{"compound": "NiRh4Zn", "space_group": "C2/m", "method": "r²SCAN", "bulk resistivity times mean free path along the axis where the product is largest [×10⁻¹⁶ Ω m²]": 11.4, "spin polarisation of the current [%]": -3}
{"compound": "BaIn3Ge2", "space_group": "C2/m", "method": "r²SCAN", "bulk resistivity times mean free path along the axis where the product is largest [×10⁻¹⁶ Ω m²]": 46.8}
{"compound": "YRhSi", "space_group": "Pnma", "method": "r²SCAN", "bulk resistivity times mean free path along the axis where the product is largest [×10⁻¹⁶ Ω m²]": 29.1}
{"compound": "LaCo2Zn", "space_group": "R3m", "method": "r²SCAN", "bulk resistivity times mean free path along the axis where the product is largest [×10⁻¹⁶ Ω m²]": 27.2, "spin polarisation of the current [%]": 55}
{"compound": "SrRh3P2", "space_group": "C2/m", "method": "r²SCAN", "bulk resistivity times mean free path along the axis where the product is largest [×10⁻¹⁶ Ω m²]": 72.5}
{"compound": "Ba4GeBi", "space_group": "C2/c", "method": "r²SCAN", "bulk resistivity times mean free path along the axis where the product is largest [×10⁻¹⁶ Ω m²]": 177, "spin polarisation of the current [%]": -34}
{"compound": "CoFeSe4", "space_group": "P21/c", "method": "r²SCAN", "bulk resistivity times mean free path along the axis where the product is largest [×10⁻¹⁶ Ω m²]": 108, "spin polarisation of the current [%]": 92}
{"compound": "Zr3SiC2", "space_group": "P63/mmc", "method": "r²SCAN", "bulk resistivity times mean free path along the axis where the product is largest [×10⁻¹⁶ Ω m²]": 17.6}
{"compound": "Li2PdPb2", "space_group": "Fddd", "method": "r²SCAN", "bulk resistivity times mean free path along the axis where the product is largest [×10⁻¹⁶ Ω m²]": 18.2}
{"compound": "NbPdAl", "space_group": "I4mm", "method": "r²SCAN", "bulk resistivity times mean free path along the axis where the product is largest [×10⁻¹⁶ Ω m²]": 28.2}
{"compound": "Mn2Ge", "space_group": "I4/mmm", "method": "r²SCAN", "bulk resistivity times mean free path along the axis where the product is largest [×10⁻¹⁶ Ω m²]": 34.0, "spin polarisation of the current [%]": -30}
{"compound": "Y2ScPd3", "space_group": "P-3m1", "method": "r²SCAN", "bulk resistivity times mean free path along the axis where the product is largest [×10⁻¹⁶ Ω m²]": 11.7}
{"compound": "CrRu4Al3", "space_group": "I4/mmm", "method": "r²SCAN", "bulk resistivity times mean free path along the axis where the product is largest [×10⁻¹⁶ Ω m²]": 22.5}
{"compound": "SrAgTe2Se4", "space_group": "I-42m", "method": "r2SCAN+rVV10", "bulk resistivity times mean free path along the axis where the product is largest [×10⁻¹⁶ Ω m²]": 31.9}
{"compound": "MgAu5Zn4", "space_group": "P4/mmm", "method": "r²SCAN", "bulk resistivity times mean free path along the axis where the product is largest [×10⁻¹⁶ Ω m²]": 12.3}
{"compound": "Ca3Rh2Pd2As4", "space_group": "P-3m1", "method": "r²SCAN", "bulk resistivity times mean free path along the axis where the product is largest [×10⁻¹⁶ Ω m²]": 296}
{"compound": "Sr2Ca3Mg4", "space_group": "P-3m1", "method": "r²SCAN", "bulk resistivity times mean free path along the axis where the product is largest [×10⁻¹⁶ Ω m²]": 16.8}
{"compound": "NiIrPt2", "space_group": "Cmmm", "method": "r²SCAN", "bulk resistivity times mean free path along the axis where the product is largest [×10⁻¹⁶ Ω m²]": 7.39, "spin polarisation of the current [%]": 7}
{"compound": "Ti6InSb2", "space_group": "P-62m", "method": "r²SCAN", "bulk resistivity times mean free path along the axis where the product is largest [×10⁻¹⁶ Ω m²]": 71.4}
{"compound": "Sc3PdAg2", "space_group": "P4/mmm", "method": "r²SCAN", "bulk resistivity times mean free path along the axis where the product is largest [×10⁻¹⁶ Ω m²]": 12.4}
{"compound": "TaNb2W3Mo6", "space_group": "Immm", "method": "r²SCAN", "bulk resistivity times mean free path along the axis where the product is largest [×10⁻¹⁶ Ω m²]": 8.39}
{"compound": "Ba2Pt4ZnGa3", "space_group": "P-4m2", "method": "r²SCAN", "bulk resistivity times mean free path along the axis where the product is largest [×10⁻¹⁶ Ω m²]": 30.3}
{"compound": "ZrNb2Pd9", "space_group": "I4/mmm", "method": "r²SCAN", "bulk resistivity times mean free path along the axis where the product is largest [×10⁻¹⁶ Ω m²]": 43.6}
{"compound": "Sc6Ru5Sb", "space_group": "Immm", "method": "r²SCAN", "bulk resistivity times mean free path along the axis where the product is largest [×10⁻¹⁶ Ω m²]": 37.3}